Calculated properties

Compound  Space group  System  Method  Remark  Result  measured
cesium vanadium sulfide CsV₂S₃  Cmcm  -  HSE  -  calculated bandgap energy 0.61 eV  -
Mg₄PbP₂As₂  P4/mmm  neutral Pb interstitial, 36-atom cell, μ_i = μ_i(pure element)  GGA-PBEsol  -  defect formation energy 1.94 eV  -
manganese tin sulfide MnSnS₃  P2₁/m  in the ferromagnetic phase  rev-vdW-DF2  -  net magnetization 0.80 Bohr magnetons per atom  -
MgZn₄SeTe₄  Imm2  -  PBEsol+U  -  directional harmonic mean hole mass ⟨1/m_h*⟩⁻¹ 0.256 m_e  -
cadmium mercury sulfide CdHg₄S₅  Cm  -  HSE  -  V/N 25.9 Å3/atom  -
cesium platinum iodide Cs₂PtI₆  Fm-3m  holes  r²SCAN + SOC  The undoped crystal's own electrons and holes change the coefficient by 10 μV/K or more up to 10¹⁹ per cm³ at 600 K and up to 10²⁰ at 900 K, and the second set's often at heavier doping and lower temperature too. Those values, of which some even have their sign reversed, hang on the gap, and on giving electrons and holes the same relaxation time. r2SCAN usually makes a gap too narrow. HSE06 gives these bands a gap of 1.04 eV  600 K Seebeck coefficient when doped to 1e+18 carriers per cubic centimeter -8 uV/K; 600 K Seebeck coefficient when doped to 1e+19 carriers per cubic centimeter 464 uV/K; 600 K Seebeck coefficient when doped to 1e+20 carriers per cubic centimeter 303 uV/K; 600 K Seebeck coefficient when doped to 1e+21 carriers per cubic centimeter 144 uV/K  -
C₁₂H₁₂DyNaO₁₂  C222₁  -  r²SCAN+rVV10  4f levels left out  E_hull 133 meV per atom; crystallographic density D_x 2.34 g/cm³  -
indium rhodium plutonium oxide InRhPuO₆  P-31c  -  r²SCAN+U  -  Pu 6d orbital occupancy per atom 1.5; mean energy of the filled plutonium 6d states measured from the valence band edge -4.59 eV; Pu 5f orbital occupancy per atom 4.7; mean energy of the filled plutonium 5f states measured from the valence band edge -2.32 eV; O 2p orbital occupancy per atom 4.7; mean energy of the filled oxygen 2p states measured from the valence band edge -3.59 eV  -
tungsten rhenium germanide W₅Re₂Ge₂  I4/mmm  -  r²SCAN  -  V/N 15.3 Å3/atom  -
lead titanium oxide PbTi₂O₅  Pmmn  -  r²SCAN  -  mean Bader charge on lead atoms 1.49 e; mean Bader charge on titanium atoms 2.26 e; mean Bader charge on oxygen atoms -1.20 e  -
LiCaAlN2  P21/c  electrons  r²SCAN + SOC  -  600 K Seebeck coefficient when doped to 1e+18 carriers per cubic centimeter -668 uV/K; 600 K Seebeck coefficient when doped to 1e+19 carriers per cubic centimeter -470 uV/K; 600 K Seebeck coefficient when doped to 1e+20 carriers per cubic centimeter -275 uV/K; 600 K Seebeck coefficient when doped to 1e+21 carriers per cubic centimeter -103 uV/K  -
Mg₂GeSe₄  Fd-3m  (001) plane strained biaxially by +1.5%, remaining dimensions unchanged  LC-ωPBE  -  calculated bandgap energy 4.98 eV  unstrained Mg2GeSe4 (orthorhombic, Pnma): band gap 2.02 eV (single crystal)
Mg3MnO4  Cmmm  Ni substituting for Mn, 1 in 8  PBEsol+U  -  calculated largest energy gap near the Fermi level 2.578 eV; calculated gap between the highest occupied and lowest unoccupied levels 2.578 eV  -
Mg₂VSbO₆  R3  -  r²SCAN  -  E_hull 85 meV per atom; E_coh 5.20 eV atom⁻¹; crystallographic density D_x 5.00 g/cm³; formation energy E_f calculated with spin–orbit coupling (SOC) -2.425 eV atom⁻¹  -
ScFeRuP2  I-4m2  -  r²SCAN  -  G-modulus 106 GPa; elastic modulus 270 GPa; negative ratio of transverse to axial strain 0.27; crystallographic density D_x 6.38 g/cm³; bulk modulus B 193 GPa; universal elastic anisotropy (A_U) 0.14  -
Li-Y-Pb compound LiYPb₂  P4/mmm  -  r²SCAN  -  electric field gradient V_zz at Li 0.00 ×10²¹ V/m²; electric field gradient V_zz at Y -1.91 ×10²¹ V/m²; Y quadrupolar asymmetry parameter η_Q 0.00; electric field gradient V_zz at Pb -47.0 ×10²¹ V/m²; Pb quadrupolar asymmetry parameter η_Q 0.92  -
Y-Ir-Ag compound Y₂Ir₂Ag  Immm  -  r²SCAN  -  single-crystal elastic constant C11 183 GPa; single-crystal elastic constant C12 119 GPa; single-crystal elastic constant C13 81.1 GPa; single-crystal elastic constant C22 182 GPa; single-crystal elastic constant C23 79.1 GPa; single-crystal elastic constant C33 188 GPa  -
PtSi₃As₂  P1  Pt vacancy defect, 1a site (0, 0, 0), most favorable growth conditions for the defect  r²SCAN with HSE06 band edges  -  defect formation energy at the valence band maximum (q = +2) 3.27 eV; defect formation energy at the valence band maximum (q = +1) 3.42 eV; defect formation energy at the valence band maximum (q = 0) 3.08 eV; defect formation energy at the valence band maximum (q = -1) 3.59 eV; defect formation energy at the valence band maximum (q = -2) 4.49 eV  -
AcAs  Pm-3m  -  r²SCAN+rVV10  -  ΔH_f -1.41 eV atom⁻¹  -
Cd₂Sn₂Sb₃N  C2  partner: MgO(001), face: (1 0 0)  r²SCAN  -  W_ad on MgO(001) (r2SCAN) 0.12 J/m2  -
Sr2Zn2O2TeS  P3m1  -  HSE  -  calculated bandgap energy 1.61 eV  -
Pm-3m BaMoO3(110) on C2/m Ga2O3(100)  -  -  r²SCAN+rVV10  -  shortest nearest-neighbour distance across the interface 1.94 angstrom; interface dipole barrier -1.14 eV  -
C₁₀H₃₄N₄Na₂O₂₂P₄  P-1  -  HSE06+D3  doubtful: the cell isn't fully relaxed  calculated lowest direct bandgap 5.702 eV; directional harmonic mean hole mass ⟨1/m_h*⟩⁻¹ 5.579 m_e  -
Pt(111)–Al₂O₃(0001) (corundum structure) interface  -  -  r²SCAN+rVV10  -  interfacial separation 2.32 angstrom  -
CrVO2Br2  Pmm2  -  HSE  -  calculated bandgap energy 2.40 eV  -
KSb₂Se₄  P-1  -  r²SCAN+rVV10  -  first-neighbor distance r(Se–Se) 2.40 angstrom; closest Sb–Se contact distance 2.57 angstrom; closest K–Se contact distance 3.30 angstrom  -
Mg-Pt-Bi compound Mg₂Pt₉Bi  P4/mmm  -  r²SCAN  -  compression modulus 199 GPa  -
D019 Ni₃Sn  -  -  r²SCAN  -  electric field gradient V_zz at Ni 0.72 ×10²¹ V/m²; Ni quadrupolar asymmetry parameter η_Q 0.12; magnitude of C_Q(Ni) 2.81 MHz; maximum nickel nuclear quadrupole resonance (NQR) frequency 1.41 MHz; electric field gradient V_zz at Sn -1.38 ×10²¹ V/m²; Sn quadrupolar asymmetry parameter η_Q 0.00  -
Mn-Rh-Ga compound MnRh₃Ga₄  P4/mmm  -  r²SCAN  -  G-modulus 67.0 GPa; elastic modulus 177 GPa; negative ratio of transverse to axial strain 0.32; crystallographic density D_x 9.76 g/cm³; bulk modulus B 162 GPa; universal elastic anisotropy (A_U) 0.68  -
RbLiTlSe2  C2/m  -  r²SCAN+rVV10  -  closest Li–Se contact distance 2.55 angstrom; closest Tl–Se contact distance 2.76 angstrom; closest Rb–Se contact distance 3.39 angstrom  -
Cr-Fe-Ir compound Cr₂FeIr  Immm  -  r²SCAN  -  absorption cross section per unit volume of a small sphere in water from 400 to 700 nm 9.2 μm²/μm³; absorption cross section per unit volume of a small sphere in water from 700 to 1350 nm 3.5 μm²/μm³  -
cesium lead protactinium sulfide Cs₂Pb₂PaS₆  C2/m  -  r²SCAN+rVV10  -  unscreened plasma frequency 1.73 eV; r.m.s. Fermi speed 2.70 ×10⁵ m/s; interconnect figure of merit ρλ 46.5 ×10⁻¹⁶ Ω m²; minimum plasma energy ħω_p 0.24 eV; maximum plasma energy ħω_p 2.28 eV; product of resistivity and electron mean free path along the most favourable axis 27.8 ×10⁻¹⁶ Ω m²  -